DFT results

Ag3Mg2BiO6 (C2/m) | DFT (r2SCAN) | average distance from the Ag site to its 6 nearest neighbors: 2.798 Å